LuHg2 in P6/mmm was studied in r²SCAN, where its cell volume (3 atoms) equals 68.37 Å³.
AgGaHP in P3m1 was studied in SOGGA11-X, where its cell volume (Z = 1) equals 69.59 Å³.
N2TeZr2 in P42/nmc was studied in r²SCAN, where its cell volume equals 196.6 Å³ and its number of atoms in the cell equals 10.
Ge2Ni2Y in I4/mmm was studied in PBEsol, where its cell volume (10 atoms) equals 156.0 Å³ and its volume per atom equals 15.60 Å³.
Hf2Te in P63/mmc was studied in r²SCAN, where its cell volume equals 141.0 Å³, its number of atoms in the cell equals 6 and its volume per atom equals 23.50 Å³.
Within r²SCAN, BaLaCu2Si2 in P-3m1 is found to have a cell volume (6 atoms) of 140.1 Å³.
Within r2SCAN+U+rVV10, BiNi2O6Ti in R-3 is found to have a cell volume (hexagonal axes) of 1351 Å³, a number of formula units Z of 12 and a volume per atom of 11.26 Å³.
AgCu3Pd2 in I4/mmm was studied in PBEsol, where its cell volume equals 318.8 Å³ and its number of formula units Z equals 4.